Calculated properties

La7Rh4Pd intermetallic (space group Cm)
functional: r²SCAN
per-atom electron population of the occupied La(5d) states: 2.0
normalized first moment of the occupied La 5d projected density of states about E_F: -2.03 eV
per-atom electron population of the occupied La(4f) states: 0.2
normalized first moment of the occupied La 4f projected density of states about E_F: -2.10 eV
per-atom electron population of the occupied Rh(4d) states: 8.4
normalized first moment of the occupied Rh 4d projected density of states about E_F: -2.52 eV

BaAsN (space group C2/m)
functional: r²SCAN+rVV10
per-atom electron population of the occupied Ba(5p) states: 6.0
normalized first moment of the occupied Ba 5p projected density of states about E_F: -13.87 eV
per-atom electron population of the occupied As(4s) states: 1.8
normalized first moment of the occupied As 4s projected density of states about E_F: -10.59 eV
per-atom electron population of the occupied As(4p) states: 4.0
normalized first moment of the occupied As 4p projected density of states about E_F: -2.63 eV